| compound | symmetry | theory | result |
|---|---|---|---|
| monoclinic Pd(SO4)2·2H2O | P21/c | r2SCAN+rVV10 | conduction-band effective mass at 20° from the normal to the (001) plane 8.0 m0; electron effective mass along the b axis 15 m0; electron mass 20° off the a-axis 31 m0 |
| orthorhombic CaGeS2 | Pmn21 | DFT-r2SCAN | m_e*[001] 0.22 m0; electron effective mass along [100] 0.44 m0; electron effective mass along the b axis 31 m0 |
| monoclinic TlCuFeF6 | C2 | r2SCAN+U | electron effective mass along an axis tilted 6 degrees from [101] 19 m0; electron effective mass along the b axis 43 m0 |
| orthorhombic Ba3GeS5 | Pnma | r2SCAN+rVV10 | electron effective mass along the b axis 0.50 m0; m_e*[001] 1.2 m0; electron effective mass along [100] 1.9 m0 |